Task: estimate the PET-OMat-S (machine-learned potential) result for Cd$_3$Mn (P4/mmm) (remark: doubtful: it relaxed to a cell whose proportions differ from the given one's by over 8%).
Answer: unit cell volume 72.65 Å³ and number of formula units Z 1

Q: What does rVV10 give for TiHfS$_4$ (C2/c)?
A: The unit cell volume is 508.2 Å³ and the number of formula units Z is 4.

Q: What does DFT (PBE) give for MoZrSiN (R3m)?
A: The unit cell volume (hexagonal axes, 12 atoms) is 173.6 Å³.

Q: What does r²SCAN+SOC give for Ag2GaAl6 (C2/m)?
A: The unit cell volume (Z = 2) is 297.7 Å³.

Q: What does DFT (PBE) give for PbSi$_5$N$_8$ (R$\bar{3}$m)?
A: The unit cell volume (hexagonal axes) is 406.1 Å³ and the number of formula units Z is 3.

Task: estimate the r²SCAN+rVV10 result for BiIn$_2$Au (R$\bar{3}$m).
Answer: unit cell volume (hexagonal axes) 1902 Å³, number of formula units Z 18 and volume per atom 26.42 Å³

Q: What does r²SCAN+rVV10 give for selenium(IV) oxide (SeO$_2$) (Cmce)?
A: The unit cell volume (72 atoms) is 1174 Å³ and the volume per atom is 16.31 Å³.

Q: What does DFT (PBE) give for Fe$_2$Li$_5$N$_4$ (I222)?
A: The unit cell volume (22 atoms) is 209.0 Å³.

Task: estimate the DFT (PBE) result for S (P3121) (remark: doubtful).
Answer: unit cell volume 103.1 Å³ and number of atoms in the cell 3

Task: estimate the SevenNet-0 (machine-learned potential) result for Ga$_2$La (P6/mmm).
Answer: unit cell volume 72.27 Å³, number of formula units Z 1 and volume per atom 24.09 Å³

Task: estimate the DFT (r2SCAN) result for RhSr$_6$Na$_2$ (Fm$\bar{3}$m).
Answer: unit cell volume (36 atoms) 1704 Å³ and volume per atom 47.32 Å³

Task: estimate the DFT (r2SCAN) result for Bi$_3$Pd$_{12}$Fe (P4/mmm).
Answer: unit cell volume 264.5 Å³ and number of formula units Z 1

Task: estimate the HISS result for SnGe$_6$C (Cm).
Answer: unit cell volume (Z = 2) 327.7 Å³

Task: estimate the rMS-RPBEl result for cubic Laves phase Al$_2$Pu (remark: not the ground state).
Answer: unit cell volume (Z = 8) 468.6 Å³ and volume per atom 19.53 Å³

Q: What does DFT (PBEsol) give for AuTi$_3$ (P4/mmm)?
A: The unit cell volume (4 atoms) is 65.77 Å³.

Q: What does PET-OMat-S (machine-learned potential) give for HgZn$_2$Te$_3$ (I$\bar{4}$m2)?
A: The unit cell volume (12 atoms) is 382.2 Å³.